Simulation summary

GaCrSe3 [Pnma]; r²SCAN+rVV10; largest atomic moment 2.91 μB; magnetisation 0.00 T; lead of parallel spins over the best other order -3 meV per magnetic atom
In2SSe2 [R3m]; LDA (remark: doubtful: the gap is so narrow that the bands may be crossed or inverted); calculated band gap 0.06 eV
KMnMo2O8 [P-1]; r²SCAN+U; energy above hull 1 meV/atom; density 3.50 g/cm³
Ag2Al2TeSe3 [C2], self-trapped electron; r²SCAN+rVV10 (remark: no self-trapped carrier was found); trapping energy 0.00 eV
InAs0.1875P0.6875Sb0.125/In0.875Ga0.125As0.3125Sb0.6875 heterojunction on GaSb(001); HSE06 + spin-orbit coupling (remark: a layer has next to no gap); hole barrier from the first layer into the second -0.661 eV; calculated first layer's gap 0.600 eV
Ag4Cu [P4/nmm], (101) surface, 11.3 Å film; HSE06; calculated band gap 0.00 eV
ZrP2S6 [R3]; r²SCAN+rVV10; electron effective mass 1.60 m_e
TlIn4I5 [R-3m]; WC; lowest optical phonon at the zone centre (negative if imaginary) 27.22 cm⁻¹
Mg2AlTi3S8 [R-3m]; r2SCAN; mean Bader charge (Mg) 1.68 e; mean Bader charge (Al) 2.35 e; mean Bader charge (Ti) 1.75 e; mean Bader charge (S) -1.37 e
Na4Ba3P4 [Immm]; r²SCAN+rVV10; mean Bader basin volume (Na) 9.4 Å³; mean Bader basin volume (Ba) 29.3 Å³; mean Bader basin volume (P) 39.3 Å³
B2 ScCu [Pm-3m]; r2SCAN; shear modulus 44.6 GPa; Young's modulus 116 GPa; Poisson ratio 0.30; density 5.32 g/cm³; hydrostatic bulk modulus 96.1 GPa; universal anisotropy index 0.16
CaCo2Zn2 [I4/mmm], (211) surface; r2SCAN; surface energy 0.96 J/m2
V2Ru3Ir [P2/m]; r2SCAN; colour CIELAB (L*) 86; colour CIELAB (a*) -2; colour CIELAB (b*) 0.00; colour CIELAB (C*) 2
Fe5CoIr6 [C2/m]; r2SCAN; field gradient Vzz (Co) 2.31 ×10²¹ V/m²; quadrupole coupling size (Co) 23.5 MHz; highest NQR line (Co) 5.02 MHz
C8H5BrN2O6 [P-1]; HSE06+D3(BJ); calculated band gap 3.67 eV
Ag2HgSiSeS3 [Cm]; r2SCAN; static dielectric constant 13.8